Calculated properties

r²SCAN+rVV10 gives C4H10ClF2N (P2_1/c, no. 14) an electrons per atom (filled shells, Cl 3p) of 5.7, a band centre from the valence band top (filled shells, Cl 3p) of -0.21 eV, an electrons per atom (filled shells, F 2p) of 5.3 and a band centre from the valence band top (filled shells, F 2p) of -4.30 eV. r²SCAN+U predicts that Ca2MgFeO6 (C2/m, no. 12) has an electrons per atom (filled shells, Fe 3d) of 5.6, a band centre from the Fermi level (filled shells, Fe 3d) of -5.37 eV, an electrons per atom (filled shells, O 2p) of 5.1 and a band centre from the Fermi level (filled shells, O 2p) of -2.18 eV. r²SCAN predicts that Co2TiIn (Fm-3m, no. 225) has an electrons per atom (filled shells, Co 3d) of 7.8, a band centre from the Fermi level (filled shells, Co 3d) of -2.29 eV, an electrons per atom (filled shells, Ti 3d) of 2.9, a band centre from the Fermi level (filled shells, Ti 3d) of -2.17 eV, an electrons per atom (filled shells, In 5s) of 1.2 and a band centre from the Fermi level (filled shells, In 5s) of -7.03 eV. r²SCAN predicts that K3AcNb2O8 (P-3m1, no. 164) has an electrons per atom (filled shells, K 3p) of 6.0, a band centre from the valence band top (filled shells, K 3p) of -11.78 eV, an electrons per atom (filled shells, Ac 6d) of 1.1, a band centre from the valence band top (filled shells, Ac 6d) of -2.09 eV, an electrons per atom (filled shells, Ac 5f) of 0.5 and a band centre from the valence band top (filled shells, Ac 5f) of -1.41 eV. r²SCAN gives Ba2Ag3In5 (P-4m2) an electrons per atom (filled shells, In 5p) of 2.4 and a band centre from the Fermi level (filled shells, In 5p) of -2.47 eV. r²SCAN predicts that La2Rh4BiAs3 (P-4m2, no. 115) has an electrons per atom (filled shells, As 4p) of 3.4 and a band centre from the Fermi level (filled shells, As 4p) of -4.19 eV. r²SCAN gives Hf6FeP2 (P-62m, no. 189) an electrons per atom (filled shells, Hf 5d) of 3.1, a band centre from the Fermi level (filled shells, Hf 5d) of -2.15 eV, an electrons per atom (filled shells, Fe 3d) of 6.9, a band centre from the Fermi level (filled shells, Fe 3d) of -2.18 eV, an electrons per atom (filled shells, P 3p) of 3.7 and a band centre from the Fermi level (filled shells, P 3p) of -4.19 eV. r²SCAN+U gives YCr(BO3)2 (R-3, no. 148) an electrons per atom (filled shells, Y 4d) of 1.0, a band centre from the valence band top (filled shells, Y 4d) of -3.95 eV, an electrons per atom (filled shells, Cr 3d) of 4.0, a band centre from the valence band top (filled shells, Cr 3d) of -2.02 eV, an electrons per atom (filled shells, B 2p) of 1.0 and a band centre from the valence band top (filled shells, B 2p) of -5.29 eV. r²SCAN+U gives Fe4B6O12S (Cm, no. 8) an electrons per atom (filled shells, Fe 3d) of 6.2, a band centre from the valence band top (filled shells, Fe 3d) of -3.49 eV, an electrons per atom (filled shells, B 2p) of 1.1, a band centre from the valence band top (filled shells, B 2p) of -7.67 eV, an electrons per atom (filled shells, O 2p) of 5.0 and a band centre from the valence band top (filled shells, O 2p) of -5.15 eV. r²SCAN predicts that TiGeSi (Fdd2, no. 43) has an electrons per atom (filled shells, Si 3p) of 2.7 and a band centre from the Fermi level (filled shells, Si 3p) of -3.85 eV. r²SCAN+U predicts that CaCdUF8 (I-4m2, no. 119) has an electrons per atom (filled shells, F 2p) of 5.6 and a band centre from the valence band top (filled shells, F 2p) of -4.46 eV. r²SCAN gives MnFeSi4 (P4/mmm) an electrons per atom (filled shells, Mn 3d) of 6.3, a band centre from the Fermi level (filled shells, Mn 3d) of -2.37 eV, an electrons per atom (filled shells, Fe 3d) of 7.2, a band centre from the Fermi level (filled shells, Fe 3d) of -2.56 eV, an electrons per atom (filled shells, Si 3p) of 2.8 and a band centre from the Fermi level (filled shells, Si 3p) of -5.08 eV. r²SCAN+rVV10 gives Cs2PdAuBr6 (I4/mmm) an electrons per atom (filled shells, Cs 5p) of 6.0, a band centre from the Fermi level (filled shells, Cs 5p) of -7.46 eV, an electrons per atom (filled shells, Pd 4d) of 8.9, a band centre from the Fermi level (filled shells, Pd 4d) of -2.57 eV, an electrons per atom (filled shells, Au 5d) of 9.5 and a band centre from the Fermi level (filled shells, Au 5d) of -3.58 eV. r²SCAN+rVV10 predicts that AlPSe4 (I222, no. 23) has an electrons per atom (filled shells, Al 3p) of 1.6, an electrons per atom (filled shells, P 3p) of 2.9, an electrons per atom (filled shells, Se 4p) of 4.4 and a band centre from the valence band top (filled shells, Se 4p) of -2.39 eV. r²SCAN+rVV10 gives Ca4Bi2Te (I-42d, no. 122) an electrons per atom (filled shells, Bi 6s) of 1.8, a band centre from the valence band top (filled shells, Bi 6s) of -10.14 eV, an electrons per atom (filled shells, Bi 6p) of 5.0, a band centre from the valence band top (filled shells, Bi 6p) of -1.51 eV, an electrons per atom (filled shells, Te 5s) of 1.9 and a band centre from the valence band top (filled shells, Te 5s) of -11.42 eV. r²SCAN+rVV10 predicts that SbBr3 (Pnma) has an electrons per atom (filled shells, Sb 5s) of 1.9, a band centre from the valence band top (filled shells, Sb 5s) of -7.44 eV, an electrons per atom (filled shells, Sb 5p) of 2.2, an electrons per atom (filled shells, Br 4p) of 5.3 and a band centre from the valence band top (filled shells, Br 4p) of -1.55 eV. r²SCAN+rVV10 predicts that Ag4Br2Cl2F (C2/m, no. 12) has an electrons per atom (filled shells, Ag 4d) of 9.8, a band centre from the Fermi level (filled shells, Ag 4d) of -2.57 eV, an electrons per atom (filled shells, Br 4p) of 5.4, a band centre from the Fermi level (filled shells, Br 4p) of -2.99 eV, an electrons per atom (filled shells, Cl 3p) of 5.5 and a band centre from the Fermi level (filled shells, Cl 3p) of -3.12 eV. r²SCAN gives MgPtTaO6 (P4_2nm, no. 102) an electrons per atom (filled shells, Pt 5d) of 7.3, a band centre from the Fermi level (filled shells, Pt 5d) of -4.36 eV, an electrons per atom (filled shells, Ta 5d) of 2.3, a band centre from the Fermi level (filled shells, Ta 5d) of -4.31 eV, an electrons per atom (filled shells, O 2p) of 5.0 and a band centre from the Fermi level (filled shells, O 2p) of -3.20 eV. r²SCAN gives Rh3BSb (P-1, no. 2) an electrons per atom (filled shells, Sb 5p) of 3.1 and a band centre from the Fermi level (filled shells, Sb 5p) of -4.66 eV. r²SCAN predicts that NaTlBaO3 (C2/c, no. 15) has an electrons per atom (filled shells, O 2p) of 5.1 and a band centre from the valence band top (filled shells, O 2p) of -1.37 eV. r²SCAN gives TiNb3 (P4/mmm, no. 123) an electrons per atom (filled shells, Ti 3d) of 2.8, a band centre from the Fermi level (filled shells, Ti 3d) of -1.25 eV, an electrons per atom (filled shells, Nb 4d) of 4.3 and a band centre from the Fermi level (filled shells, Nb 4d) of -1.64 eV. r²SCAN+rVV10 predicts that Sr4GaP4 (P4_2/nmc, no. 137) has an electrons per atom (filled shells, Ga 4s) of 1.0, a band centre from the Fermi level (filled shells, Ga 4s) of -7.29 eV, an electrons per atom (filled shells, Ga 4p) of 2.1, an electrons per atom (filled shells, P 3p) of 4.5 and a band centre from the Fermi level (filled shells, P 3p) of -1.23 eV. r²SCAN+rVV10 predicts that C8H5NiS5 (P2_1, no. 4) has an electrons per atom (filled shells, Ni 3d) of 8.5, a band centre from the valence band top (filled shells, Ni 3d) of -2.77 eV, an electrons per atom (filled shells, C 2p) of 3.1, an electrons per atom (filled shells, H 1s) of 0.7, a band centre from the valence band top (filled shells, H 1s) of -7.63 eV and an electrons per atom (filled shells, S 3p) of 4.0. r²SCAN+U predicts that lanthanum iron oxide (P4mm, no. 99) has an electrons per atom (filled shells, O 2p) of 5.0 and a band centre from the valence band top (filled shells, O 2p) of -2.89 eV.